Task: estimate the a learned potential, harmonic, at constant volume, on a structure that the potential relaxed and DFT didn't result for ordered CoI0.5Br2.5 [P41212, No. 92].
Answer: harmonic heat capacity at 298 K by a learned potential 93.6 J/(mol K)

Task: estimate the a learned potential, harmonic, at constant volume, on a structure that the potential relaxed and DFT didn't result for Ga4SnTeSe3 [Pnma].
Answer: harmonic heat capacity at 298 K by a learned potential 212.4 J/(mol K)

Q: What does a learned potential, harmonic, at constant volume, on a structure that the potential relaxed and DFT didn't give for Ba2AgAuPb6 [Amm2, No. 38] (element: Ba)?
A: The harmonic heat capacity at 298 K by a learned potential is 246 J/(mol K).

Task: estimate the a learned potential, harmonic, at constant volume, on a structure that the potential relaxed and DFT didn't result for BiAlB2O6 [C2].
Answer: harmonic heat capacity at 298 K by a learned potential 152 J/(mol K)

Q: What does a learned potential, harmonic, at constant volume, on a structure that the potential relaxed and DFT didn't give for Cs2BIBr6 [C2/c, No. 15]?
A: The harmonic heat capacity at 298 K by a learned potential is 232 J/(mol K).

Task: estimate the a learned potential, harmonic, at constant volume, on a structure that the potential relaxed and DFT didn't result for KNaSe [Pnma, No. 62] (element: K).
Answer: harmonic heat capacity at 298 K by a learned potential 72.3 J/(mol K)

Q: What does a learned potential, harmonic, at constant volume, on a structure that the potential relaxed and DFT didn't give for LaMgAu3In3 [Pmm2, No. 25] (element: La)?
A: The harmonic heat capacity at 298 K by a learned potential is 193.6 J/(mol K).

Task: estimate the a learned potential, harmonic, at constant volume, on a structure that the potential relaxed and DFT didn't result for LiScZn6 [Fm-3m, No. 225].
Answer: harmonic heat capacity at 298 K by a learned potential 190.4 J/(mol K)

Q: What does a learned potential, harmonic, at constant volume, on a structure that the potential relaxed and DFT didn't give for LuAgTe2 [P-421m, No. 113]?
A: The harmonic heat capacity at 298 K by a learned potential is 97.6 J/(mol K).

Task: estimate the a learned potential, harmonic, at constant volume, on a structure that the potential relaxed and DFT didn't result for ordered Zr0.2Ti0.8H [P42/m, No. 84] (element: H).
Answer: harmonic heat capacity at 298 K by a learned potential 24.8 J/(mol K)

Q: What does a learned potential, harmonic, at constant volume, on a structure that the potential relaxed and DFT didn't give for TaNiH3 [Cmcm] (element: H)?
A: The harmonic heat capacity at 298 K by a learned potential is 60.0 J/(mol K).

Task: estimate the a learned potential, harmonic, at constant volume, on a structure that the potential relaxed and DFT didn't result for dicalcium silicate (Ca2SiO4) [Pna21, No. 33].
Answer: harmonic heat capacity at 298 K by a learned potential 125.3 J/(mol K)
Experimentally, Ca2SiO4 (γ, Pnma) has a heat capacity of 30.27 cal/(mol K) (298 K).

Task: estimate the PET-MAD, harmonic, at constant volume, on a structure that the potential relaxed and DFT didn't result for NaBa2O [I4/mcm, No. 140].
Answer: harmonic heat capacity at 298 K by a learned potential 94.8 J/(mol K)

Q: What does a learned potential, harmonic, at constant volume, on a structure that the potential relaxed and DFT didn't give for Ba2PdBiS [P63/mmc, No. 194]?
A: The harmonic heat capacity at 298 K by a learned potential is 121.5 J/(mol K).

Q: What does a learned potential, harmonic, at constant volume, on a structure that the potential relaxed and DFT didn't give for SrMg5Sn3 [P4/mmm] (element: Sr)?
A: The harmonic heat capacity at 298 K by a learned potential is 214.2 J/(mol K).

Q: What does a learned potential, harmonic, at constant volume, on a structure that the potential relaxed and DFT didn't give for La3(CN2)4I [P21/m, No. 11]?
A: The harmonic heat capacity at 298 K by a learned potential is 277 J/(mol K).

Task: estimate the a learned potential, harmonic, at constant volume, on a structure that the potential relaxed and DFT didn't result for Hf3Pt3Sb4 [I-43d] (element: Sb).
Answer: harmonic heat capacity at 298 K by a learned potential 241 J/(mol K)

Q: What does PET-MAD, harmonic, at constant volume, on a structure that the potential relaxed and DFT didn't give for Li3(N3)Br2 [C2/m, No. 12] (element: Li)?
A: The harmonic heat capacity at 298 K by a learned potential is 162.4 J/(mol K).

Task: estimate the a learned potential, harmonic, at constant volume, on a structure that the potential relaxed and DFT didn't result for ZrOF2·6H2O [P2/m].
Answer: harmonic heat capacity at 298 K by a learned potential 268 J/(mol K)

Task: estimate the PET-MAD, harmonic, at constant volume, on a structure that the potential relaxed and DFT didn't result for Sr2Cu2Br [P-6m2, No. 187].
Answer: harmonic heat capacity at 298 K by a learned potential 121.5 J/(mol K)

Task: estimate the a learned potential, harmonic, at constant volume, on a structure that the potential relaxed and DFT didn't result for BaPbBr3Cl [Pmc21, No. 26].
Answer: harmonic heat capacity at 298 K by a learned potential 146.4 J/(mol K)

Task: estimate the a learned potential, harmonic, at constant volume, on a structure that the potential relaxed and DFT didn't result for SnIr2Se3 [Pm, No. 6] (element: Sn).
Answer: harmonic heat capacity at 298 K by a learned potential 140.4 J/(mol K)

Q: What does a learned potential, harmonic, at constant volume, on a structure that the potential relaxed and DFT didn't give for AgSb5S8 [P-1, No. 2]?
A: The harmonic heat capacity at 298 K by a learned potential is 325 J/(mol K).

Q: What does a learned potential, harmonic, at constant volume, on a structure that the potential relaxed and DFT didn't give for Ni5V2O8F4 [P-1, No. 2] (element: Ni)?
A: The harmonic heat capacity at 298 K by a learned potential is 361 J/(mol K).

Task: estimate the PET-OMat, harmonic, at constant volume, on a structure that the potential relaxed and DFT didn't result for Cu2MnO4 [Imma].
Answer: harmonic heat capacity at 298 K by a learned potential 141.4 J/(mol K)

Task: estimate the a learned potential, harmonic, at constant volume, on a structure that the potential relaxed and DFT didn't result for ordered Na0.5Li0.5NO3 [R-3, No. 148] (element: Li).
Answer: harmonic heat capacity at 298 K by a learned potential 80.0 J/(mol K)

Q: What does a learned potential, harmonic, at constant volume, on a structure that the potential relaxed and DFT didn't give for BaCuVSe4 [I-4, No. 82] (element: Ba)?
A: The harmonic heat capacity at 298 K by a learned potential is 163.8 J/(mol K).

Q: What does a learned potential, harmonic, at constant volume, on a structure that the potential relaxed and DFT didn't give for Li8Y [I4/mmm, No. 139] (element: Y)?
A: The harmonic heat capacity at 298 K by a learned potential is 205.2 J/(mol K).

Q: What does a learned potential, harmonic, at constant volume, on a structure that the potential relaxed and DFT didn't give for RbTe4 [P21/c, No. 14]?
A: The harmonic heat capacity at 298 K by a learned potential is 122.5 J/(mol K).

Q: What does a learned potential, harmonic, at constant volume, on a structure that the potential relaxed and DFT didn't give for SrCu4P3 [P4/mmm]?
A: The harmonic heat capacity at 298 K by a learned potential is 184.8 J/(mol K).

Q: What does PET-OMat, harmonic, at constant volume, on a structure that the potential relaxed and DFT didn't give for LiGdIrH6 [F-43m, No. 216] (element: H)?
A: The harmonic heat capacity at 298 K by a learned potential is 117.9 J/(mol K).

Task: estimate the a learned potential, harmonic, at constant volume, on a structure that the potential relaxed and DFT didn't result for Li5BC2 [C2/m, No. 12].
Answer: harmonic heat capacity at 298 K by a learned potential 139.2 J/(mol K)